Q: What does PBEsol give for trigonal Zr2Hf14C9 [P3m1]?
A: The unit-cell volume (Z = 1) is 384.5 Å³ and the volume per atom is 15.38 Å³.

Task: estimate the LDA result for tetragonal Sn3CdTe4 [P4/mmm].
Answer: unit cell volume 235.6 Å³ and number of atoms in the cell 8

Task: estimate the r2SCAN+U result for Ti4O7 [P1].
Answer: cell volume V (22 atoms) 236.5 Å³

Q: What does SevenNet-l3i5 (machine-learned potential) give for AsAuF6 [Fm-3m]?
A: The cell volume is 621.0 Å³ and the number of atoms in the cell is 32.

Task: estimate the HISS result for tetragonal GaAlSr2Ba4O2 [I4/mmm].
Answer: unit cell volume 614.7 Å³ and number of atoms in the cell 20

Task: estimate the MACE-MPA-0 (machine-learned potential) result for rhombohedral AlCo4Ge3 [R3].
Answer: unit-cell volume (hexagonal axes) 294.2 Å³, number of atoms in the cell 24 and volume per atom 12.26 Å³

Q: What does PBE give for tetragonal Zr2HF [P-4m2]?
A: The unit cell volume is 58.49 Å³ and the number of atoms in the cell is 4.

Task: estimate the r2SCAN result for trigonal Sr2CN2Cl2 [P-3m1].
Answer: volume of the conventional unit cell 165.5 Å³ and number of formula units Z 1

Task: estimate the r2SCAN result for orthorhombic VBiO4 [Cmcm].
Answer: unit cell volume (24 atoms) 384.7 Å³

Q: What does SevenNet-0 (machine-learned potential) give for rhombohedral PrKS2 [R-3m]?
A: The unit cell volume (hexagonal axes, Z = 3) is 344.1 Å³.

Q: What does PBEsol give for orthorhombic SnSiO4 [F222]?
A: The cell volume V is 835.5 Å³ and the number of formula units Z is 8.

Q: What does PET-OMat-S (machine-learned potential) give for B19 AuTi?
A: The unit cell volume (4 atoms) is 68.44 Å³.

Task: estimate the PBE result for cubic Cu [Fm-3m].
Answer: cell volume V (4 atoms) 48.05 Å³

Task: estimate the r2SCAN result for trigonal CdBaAsH [P3m1].
Answer: cell volume V (Z = 1) 92.72 Å³ and volume per atom 23.18 Å³

Task: estimate the PBEsol result for orthorhombic Ca3SrTe2S2 [Cmmm].
Answer: volume of the unit cell 449.5 Å³, number of formula units Z 2 and volume per atom 28.09 Å³

Task: estimate the r2SCANh result for tetragonal Sn7Be8NbAs16 [I-4].
Answer: unit cell volume (64 atoms) 1407 Å³